HSE06 run on Cu2CdGeTeS3 (Cm, #8), Li substitutional on Cd finished: (0/-) CTL above the VBM = 0.05 eV, (0/-) CTL below the CBM = 1.15 eV